DFT results

SiBN:H glass (15 at.% Si, 22 at.% B, 31 at.% N and 32 at.% H, 2.492 g/cc) / r2SCAN+rVV10 (remark: a learned potential made the glass) / harmonic heat capacity (500 K): 1.37 J/(g K) / harmonic heat capacity (600 K): 1.53 J/(g K)
zinc chromate (P2$_{1}$/c) / r²SCAN / electron mass (along b): 2.7 m_e / electron mass (at 10° from c): 2.8 m_e / electron mass (at 10° from the normal to the bc plane): 7.5 m_e
SrIn(BF$_{4}$)F$_{2}$ (P1) / r2SCAN+rVV10 / nearest neighbours (B–F): 1.38 Å / nearest neighbours (In–F): 2.14 Å / nearest neighbours (Sr–F): 2.33 Å
Ti$_{3}$Zn$_{4}$ (R$\bar{3}$) / r²SCAN / mean Bader charge (Ti): 1.09 e / mean Bader charge (Zn): -0.82 e
In$_{4}$Sn$_{2}$TeS (I$\bar{4}$) / r²SCAN / lowest optical phonon at the zone centre (negative if imaginary): 39.08 cm⁻¹
tetragonal MgH$_{2}$(101)/hexagonal PbI$_{2}$(0001) [4H polytype] interface / r2SCAN+rVV10 / work of separation: 0.16 J/m² / shortest distance across: 3.01 Å / interface dipole: 0.15 eV
K$_{3}$TcO$_{3}$ (Cmcm) / r2SCAN shifted to the HSE06 gap / refractive index at long wavelengths: 1.83 / electronic permittivity: 3.33 / refractive index at 589 nm: 1.89 / birefringence at long wavelengths: 0.078 / birefringence at 589 nm: 0.122 / Abbe number: 17
Ga$_{5}$As$_{3}$S$_{3}$ (Pmm2), Pm substitutional on Ga, site 2g at 0 0.35 0.03, in the growth that favours it most / r2SCAN with HSE06 band edges / formation energy with Fermi level at valence band top (charge 0): 1.29 eV / formation energy with Fermi level at valence band top (charge -2): 5.22 eV
amorphous Fe–Co–Ta–B (63 at.% Fe, 13 at.% Co, 10 at.% Ta and 14 at.% B) / r²SCAN (remark: a learned potential made the glass) / density: 9.09 g/cm³
Fm-3m Co(100) on P63mc AlN(10-10) / r2SCAN+rVV10 / shortest distance across: 2.05 Å / interface dipole: 0.330 eV
Nb9VO25 (I-4), (100) surface, ending in O over Nb (out of NbO), O (out of NbO2), half a plane of O, NbO (out of NbO2), O (out of NbO) and O, from the bulk band edges / HSE / surface ionization energy: 7.1 eV
AgHg$_{2}$GaS$_{4}$ (I$\bar{4}$2m) / r2SCAN shifted to the HSE06 gap / refractive index at 589 nm (across c): 2.81 / refractive index at 589 nm (along c): 2.75